Computed values

PBEsol gives Ca1 Cu1 Se2 (P4/mmm) a cell volume V (Z = 1) of 88.88 Å³ and a volume per atom of 22.22 Å³.